ScRhZn (P-62m) was studied in r2SCAN, where its field gradient Vzz (Sc) equals -1.83 ×10²¹ V/m², its field gradient's asymmetry (Sc) equals 0.83, its quadrupole coupling size (Sc) equals 9.73 MHz, its highest NQR line (Sc) equals 1.93 MHz, its field gradient Vzz (Zn) equals 5.18 ×10²¹ V/m² and its field gradient's asymmetry (Zn) equals 0.50.